{"formula": "LaRu2Si", "sg": "Cmcm", "xc": "DFT-r2SCAN", "remark": "−1.29 eV and −1.05 eV on other faces", "ΔE_N* (r2SCAN) [eV]": -1.47}